Simulation summary

With rVV10, we obtain for HfZrO4 (Pc) (at 16 GPa) (remark: doubtful) a direction-averaged hole mass m_h (harmonic mean) of 1.361 m₀.
Calculations on Li3(N3)Br2 (C2/m) with r²SCAN yield a ΔE_f of -0.9 eV/atom.
Calculations on Ni₉Ga₇ (Pm3̄m, No. 221) with r²SCAN yield a cell volume per atom of 12 A^3/atom.
Calculations on Hg₂Sn₃F₁₄ (I4/m, No. 87) with r²SCAN yield a theoretical density of 5.09 g/cm3, a decomposition energy ΔE_d (compound minus competing phases) of 32 meV/atom and a cohesive energy E_c of 3.57 eV/atom.
Calculations on β-brass (CuZn) (Pm-3m) (+2% biaxial strain in the (111) plane) with r²SCAN yield a D(E) averaged from about 0.2 eV below to about 0.2 eV above E_F of 0.237 states/eV per atom, a Fermi velocity averaged over the Fermi surface of 13.43 10⁵ m/s, an isotropically averaged Drude plasma energy of 9.866 eV, an ω_p (basal plane) of 9.841 eV, a Drude ħω_p (c-axis component) of 9.916 eV and a directionally averaged resistivity–mean free path product of 7.125 10⁻¹⁶ Ω m².
Calculations on LiAg₂Sb (Fm3̄m, No. 225) with SevenNet-l3i5 (machine-learned potential) yield a ΔE_f of -0.2 eV/atom.
With r²SCAN, we obtain for KBa₂BiO (Cmcm, No. 63) a calculated smallest valence-to-conduction band separation at the same k-point of 1.38 eV.
Calculations on YMo6Se8 (R-3) with r²SCAN yield a ΔE_f of -0.8 eV/atom.
With DD-r2SCANH with spin-orbit coupling, we obtain for CaGa2Ge2O8 (P-1) an E_g^dir − E_g (DD-r2SCANH) of 0.00 eV.
With MACE-MPA-0+D3(BJ) (machine-learned potential), we obtain for a sheet of Sb2SSeTe (R3m) (3 layers) an energy of cleavage of 0.4 J/m^2.
Calculations on Cu₄TiTe₄ (I4̄2m, No. 121) with r²SCAN yield a cell volume per atom of 24 A^3/atom.
With rev-vdW-DF2, we obtain for a sheet of NbS2 a ΔE_f of -1.1 eV/atom.
Calculations on Cu3PO4F3 (R3) with GGA-PBE yield a ΔE_f of -1.3 eV/atom.
Calculations on rock-salt sodium fluoride with SCAN yield a c11 of 116.0 GPa. As measured, it has a C11 of 96.8 GPa (NaCl structure).
With r²SCAN, we obtain for KMnS₂ (I4̄2d, No. 122) a largest atom-resolved magnetic moment of 3.38 Bohr magnetons, a magnetization of 0.00 T and a FM stabilisation energy against the most favourable competing order of -22 meV per magnetic atom.
Calculations on In₂GaAlSb₄ (R3m, No. 160) with MACE-MPA-0 (machine-learned potential) yield a VRH shear modulus G of 20.43 GPa, a Hill-averaged Young's modulus of 53.12 GPa, a c11 of 76.84 GPa, a c12 of 30.15 GPa, a c13 of 25.14 GPa and a c33 of 84.70 GPa.
With HSE (33% exact exchange) defect energies in mass action, we obtain for ZnTe doped to 10^19.3 cm⁻³ with arsenic and grown at 1000 °C in 10^0 bar of hydrogen with the anion chemical potential a fraction 0.2 of the way from the anion-poor to the anion-rich limit a log10 of the hole concentration in cm⁻³ of 19.29, a solid solubility as log10(atoms/cm³) of 19.83 and a chemical-potential supersaturation of -0.254 eV.
Calculations on Sc₅Hf₅Co₂Ni₇ (P1, No. 1) with r²SCAN yield a largest atom-resolved magnetic moment of 1.22 Bohr magnetons, a magnetization of 0.05 T, a modulus of the electron spin polarization P(E_F) of 11 % and a FM stabilisation energy against the most favourable competing order of 8 meV per magnetic atom.
With r²SCAN, we obtain for Ba₂SiO₃(CO₃) (P2₁, No. 4) a magnetic moment per atom of 0.0 Bohr magnetons per atom.
Calculations on ⅓ F + ⅓ H + ⅓ NH2 on the Si face of 3C-SiC(111) at −3% strain with VASP (PBE) (remark: counted from the hydrogen-terminated face) yield a change in surface stress (Δf) of -0.397 N/m.
Calculations on BaAg2As2 (I4/mmm) with r2SCAN+rVV10 yield a theoretical density of 7.23 g/cm3, a decomposition energy ΔE_d (compound minus competing phases) of 15 meV/atom, a cohesive energy E_c of 3.52 eV/atom and a density of states at the Fermi level of 0.33 per eV per atom.
With r2SCAN+rVV10, we obtain for P₃H₁₂IBr₂ (R3̄c, No. 167) a theoretical density of 2.17 g/cm3 and a cohesive energy E_c of 2.53 eV/atom.
With r²SCAN, we obtain for AlCrF₆ (Imma, No. 74) a magnetic moment per atom of 0.0 Bohr magnetons per atom.
With r²SCAN, we obtain for LuCuAl (P6̄2m, No. 189) a theoretical density of 8.22 g/cm3, a decomposition energy ΔE_d (compound minus competing phases) of -70 meV/atom, a cohesive energy E_c of 4.43 eV/atom and a density of states at the Fermi level of 0.53 per eV per atom.
Calculations on La₂Sm₃CuBi₃ (P6₃/mcm, No. 193) with r²SCAN yield a theoretical density of 8.92 g/cm3, a decomposition energy ΔE_d (compound minus competing phases) of 57 meV/atom and a density of states at the Fermi level of 0.84 per eV per atom.
With r²SCAN, we obtain for AgGaTeSe (Pmm2, No. 25) a cell volume per atom of 28 A^3/atom.
Calculations on KFeF₅ (P4/mmm, No. 123) with r2SCAN+U yield a largest atom-resolved magnetic moment of 3.26 Bohr magnetons, a magnetization of 0.00 T and a FM stabilisation energy against the most favourable competing order of -100.8 meV per magnetic atom.
Calculations on GaAl₂SbAs₂ (I4̄m2, No. 119) with GGA-PBEsol (remark: without LO-TO splitting) yield a highest phonon wavenumber at q = 0 (without LO–TO splitting) of 365 cm-1.
With HSE06, we obtain for NaAgS (Fddd, No. 70) a calculated bandgap of 3.1 eV.
Calculations on AuAlS₂ (I4̄2d, No. 122) with r2SCAN+rVV10 yield a theoretical density of 5.81 g/cm3 and a cohesive energy E_c of 4.12 eV/atom.
Calculations on MnB₂O₄ (I4̄2d, No. 122) with GGA-PBEsol yield a frontier d-band width W of 1.63 eV, a t_max (frontier d bands) of 0.121 eV and an energy spread of the frontier d-orbital levels of 0.72 eV.
Calculations on cesium hexafluoroniobate (R3̄, No. 148) with G0W0 from r2SCAN yield a minimum direct gap from r²SCAN-based G₀W₀ of 10.01 eV and an energy of the minimum direct gap above E_g in r²SCAN-based G₀W₀ of 0.02 eV.